According to HSEsol, KNa11Al4F24 [#146] has a unit-cell volume (hexagonal axes) of 1445 Å³ and a number of formula units Z of 3.
At the r2SCAN+rVV10 level, KLiNbBr6 [C2/c] shows a cell volume V (Z = 4) of 1126 Å³.
At the PET-OMat-S (machine-learned potential) level, Cd5S3SeTe [#160] shows a conventional cell volume (hexagonal axes) of 862.8 Å³ and a number of atoms in the cell of 30.
According to LAK, Hg2Zn2S3Se [#156] has a volume of the conventional unit cell of 197.4 Å³ and a number of formula units Z of 1.
According to r2SCAN, GdCr2Si2C [#123] has a unit-cell volume of 84.24 Å³ and a number of formula units Z of 1.
At the r2SCAN+rVV10 level, Hg7InS6Cl5 [#2] shows a unit cell volume (38 atoms) of 954.2 Å³ and a volume per atom of 25.11 Å³.
At the SG4 level, RbNaMg2P2 [#99] shows a cell volume V of 147.3 Å³ and a number of formula units Z of 1.
At the r2SCAN level, Ra4AuHg2Tl [#166] shows a unit cell volume (hexagonal axes, Z = 3) of 929.0 Å³.
At the LDA level, Pb3CdS2Se2 [#160] shows a conventional cell volume (hexagonal axes, Z = 3) of 598.4 Å³.
At the r2SCAN level, Ba3Ta2Se9 [#14] shows a unit cell volume (56 atoms) of 1644 Å³.
According to LDA, Co3PtMn4 [Im-3m] has a conventional cell volume (16 atoms) of 186.6 Å³ and a volume per atom of 11.66 Å³.
According to PBEsol, ordered MgS0.8Te0.2 [#119] has a volume of the conventional unit cell (20 atoms) of 488.6 Å³.
At the SG4 level, NbTiSi2 [#38] shows a unit cell volume (8 atoms) of 118.2 Å³.
According to r2SCAN, InAs3O9 [#33] has a cell volume (Z = 4) of 868.9 Å³.
At the r2SCAN level, Ca2Cu2Sn [#65] (remark: doubtful: it relaxed to a cell whose proportions differ from the given one's by over 8%) shows a unit cell volume (10 atoms) of 223.0 Å³.
According to r2SCAN, MgCd3Se4 [#160] has a conventional cell volume (hexagonal axes) of 676.8 Å³ and a number of formula units Z of 3.
At the r2SCAN level, PtGe [P63/mmc] shows a unit-cell volume of 68.56 Å³, a number of atoms in the cell of 4 and a volume per atom of 17.14 Å³.
At the PET-MAD-S 1.6 (machine-learned potential) level, TiTaGe2Si2 [#22] shows a volume of the unit cell (24 atoms) of 359.9 Å³.
According to PBEsol+D3(BJ)-ATM, K3H2Cl [P-3m1] has a unit cell volume of 141.3 Å³, a number of atoms in the cell of 6 and a volume per atom of 23.56 Å³.
At the HSE06 level, Ba3Mg2Cu2As4 [#164] shows a unit-cell volume (Z = 1) of 286.6 Å³.
According to LAK, ScInN2 [#166] has a cell volume V (hexagonal axes) of 148.1 Å³ and a number of formula units Z of 3.
At the r2SCANh level, La6AgIn3Te2Se12 [#143] shows a unit cell volume (24 atoms) of 685.4 Å³.
At the r2SCAN level, HfRe2 [#227] shows a cell volume of 409.9 Å³ and a number of formula units Z of 8.
At the PET-OMat-S (machine-learned potential) level, Co6Pd [#166] shows a volume of the conventional unit cell (hexagonal axes) of 244.4 Å³ and a number of formula units Z of 3.